Calculated properties

yttrium dialuminide (YAl2) (space group Fd-3m, no. 227) was studied in HSE06+D3, where its unit cell volume equals 462.2 Å³ and its number of atoms in the cell equals 24.
HfZrB2O (space group R3m, no. 160) was studied in r²SCAN, where its unit cell volume (hexagonal axes, Z = 3) equals 162.4 Å³.
Within MACE-MPA-0 (machine-learned potential), NbIr (space group Pnma, no. 62) is found to have a unit cell volume of 129.8 Å³ and a number of atoms in the cell of 8.
Within r²SCAN, Mg2ZrZn (space group P4mm, no. 99) is found to have a unit cell volume of 80.40 Å³ and a number of formula units Z of 1.
HfTe2 (space group P-3m1) was studied in optB88-vdW, where its unit cell volume equals 95.19 Å³ and its number of atoms in the cell equals 3.
Cs4ZnCdSb2H2 (space group Pm, no. 6) was studied in LDA, where its unit cell volume equals 336.9 Å³ and its number of formula units Z equals 1.
Within r²SCAN, PaTc2Ga (space group P4/mmm, no. 123) is found to have a unit cell volume of 67.28 Å³ and a number of atoms in the cell of 4.
sodium hexafluorotitanate (Na2TiF6) (space group P-31m, no. 162) was studied in LDA, where its unit cell volume (Z = 1) equals 108.5 Å³.
SrCaTiNbO6 (space group F-43m, no. 216) was studied in r²SCAN+U, where its unit cell volume equals 494.0 Å³ and its number of formula units Z equals 4.
Within r²SCAN, BaSr2RhO5 (space group Immm, no. 71) is found to have a unit cell volume of 271.4 Å³, a number of formula units Z of 2 and a volume per atom of 15.08 Å³.
Within r²SCAN, Ba4Ta2S9 (space group Imm2, no. 44) is found to have a unit cell volume of 847.8 Å³ and a number of formula units Z of 2.
PbAs2Nb2O9 (space group I4/mmm, no. 139) was studied in GGA-PBE, where its unit cell volume equals 360.9 Å³ and its number of formula units Z equals 2.
Within r²SCAN, titanium nitride (TiN) is found to have a unit cell volume (8 atoms) of 76.18 Å³ and a volume per atom of 9.523 Å³.
NaNb9W4S2 (space group P4/mmm, no. 123) was studied in r²SCAN, where its unit cell volume (16 atoms) equals 274.9 Å³.
LiBOF2 (space group Cc, no. 9) was studied in GGA-PBE, where its unit cell volume equals 224.6 Å³ and its number of atoms in the cell equals 20.
Within r²SCAN+rVV10, KTl2GaF6 (space group C2/m) is found to have a unit cell volume of 331.0 Å³ and a number of atoms in the cell of 20.
La6C2BiSb (space group Fm-3m, no. 225) was studied in AM05, where its unit cell volume (Z = 4) equals 1084 Å³.
NaPbLaO4 (space group Pmc21, no. 26) was studied in r²SCAN, where its unit cell volume equals 206.9 Å³ and its number of atoms in the cell equals 14.
PtAl4 (space group Ccce, no. 68) was studied in LDA, where its unit cell volume equals 341.2 Å³, its number of atoms in the cell equals 20 and its volume per atom equals 17.06 Å³.
Within r²SCAN+rVV10, Pt4Se3S (space group P-42m, no. 111) is found to have a unit cell volume of 165.0 Å³ and a number of formula units Z of 1.
Pb29O50 (space group C2/m) was studied in r²SCAN+rVV10, where its unit cell volume (Z = 2) equals 2607 Å³.
Within r²SCAN+rVV10, rubidium lanthanum tungstate (RbLaW2O8) (space group C2/m, no. 12) is found to have a unit cell volume of 696.0 Å³ and a number of atoms in the cell of 48.
Within HSEsol, TiCr2TaC2 (space group P63/mmc) (remark: doubtful: the cells may be in different spin or electronic states, so their differences needn't come from the stated change) is found to have a unit cell volume (12 atoms) of 130.3 Å³.
Within r²SCAN, ScZrFeRu (space group F-43m, no. 216) is found to have a unit cell volume (Z = 4) of 257.1 Å³ and a volume per atom of 16.07 Å³.